Computed values

3R-tungsten disulphide (space group No. 160), 2D slab, 2 layers by optB88-vdW -> cleavage energy 0.46 J m-2